| Compound | Symmetry | Case | Functional | Remark | Result |
|---|---|---|---|---|---|
| AgCuCdSiTe₄ | I4̄ | tellurium-site nitrogen | HSE | - | trap level E_t − E_v (0/-1) 0.04 eV; trap depth E_c − E_t (0/-1) 1.13 eV |
| Ge₂Te₂S | Cmc2₁ | - | r²SCAN+rVV10 | - | formation enthalpy -0.06 eV atom⁻¹ |
| TaTiNbMo₃ | Cm | - | r²SCAN | - | average volume per atom 16.5 Å3/atom |
| Ti₃ReCo₂ | P4/mmm | - | PET-OMat-S (machine-learned potential) | - | minimum optical phonon frequency ω_min at the Γ point (imaginary modes negative) 95.88 cm^-1 |
| K3Ba2NpO6 | C2/m | - | r²SCAN+U | - | depth of the other spin channel's band edge below the valence band maximum 1.52 eV; opposite-spin CBM relative to the overall CBM 0.65 eV |
| Li₂DySbS₄ | P2/m | - | r²SCAN | - | formation enthalpy -1.43 eV atom⁻¹ |
| Na₄Li₅(BO₃)₃ | C2/c | - | r²SCAN | - | rms vibrational amplitude of B in the a direction at 298 K 0.085 Å; rms displacement u_rms of B along [010] at T = 298 K 0.086 Å; root mean square atomic displacement (B, ∥ c, 298 K) 0.083 Å; rms vibrational amplitude of O in the a direction at 298 K 0.106 Å; rms displacement u_rms of O along [010] at T = 298 K 0.103 Å; root mean square atomic displacement (O, ∥ c, 298 K) 0.099 Å |
| PZO | Pbam | (001) in-plane biaxial strain of +3% | evGW0@r²SCAN | - | calculated bandgap 3.87 eV |
| dicalcium stannide | Pnma | hole carriers | HSE06+SOC | - | S at carrier concentration 1e+18 cm⁻³ and T = 600 K 166 μV K⁻¹; S at carrier concentration 1e+19 cm⁻³ and T = 600 K 282 μV K⁻¹; S at carrier concentration 1e+20 cm⁻³ and T = 600 K 122 μV K⁻¹ |
| Zr₂Rh₂BiSb | Pm | - | r²SCAN shifted to the HSE06 gap | - | index of refraction along b at a wavelength of 589 nm 5.29; refractive index at 589 nm at 44° to the c axis 5.31; refractive index at 589 nm in a direction 25° from the a axis 5.33 |
| Na2BaTa2O7 | I4/mmm | - | r²SCAN | - | avg. Bader vol. (Na) 9.3 Å3; avg. Bader vol. (Ba) 20.3 Å3; avg. Bader vol. (Ta) 9.1 Å3; avg. Bader vol. (O) 15.2 Å3 |
| CrCoRu | P2₁/m | - | r²SCAN | - | modulus of rigidity 102 GPa; elastic modulus 254 GPa; negative ratio of transverse to axial strain 0.25; density 9.43 g/cm³; incompressibility K 166 GPa; universal anisotropy 0.15 |
| Ba₂NiSn₃ | Fmmm | - | r²SCAN | metallic, and in good metals electrons carry most of the heat | Pugh's ratio B/G 1.73; longitudinal wave speed c_L 3.58 km/s; S-wave velocity V_S 2.05 km/s; v_m 2.28 km/s; T_Debye 213 K; amorphous limit of the lattice thermal conductivity 0.42 W/m·K |
| Ta₅Si(001) slab | Cmmm | outermost layer Ta₂Si, subsurface 3 Ta | r²SCAN | - | electron work function 3.59 eV |
| CaVF₄ | I4₁md | - | RS-DDH | - | calculated largest spacing between adjacent energy levels near the Fermi level 5.440 eV; calculated E_LUMO − E_HOMO 5.440 eV; maximum spin magnetic moment on a single atom 2.459 μB |
| Mg₃(BO₃)F₃ | P6₃/m | oxygen-site chlorine | HSE | - | trap level E_t − E_v (+1/-1) 5.41 eV; trap depth E_c − E_t (+1/-1) 2.18 eV |